Dy<sub>3</sub>CdO<sub>2</sub>(BH<sub>4</sub>)<sub>2</sub>Br<sub>4</sub>F (P3, no. 143) by r²SCAN+rVV10 => largest principal effective mass of holes 17.46 m_0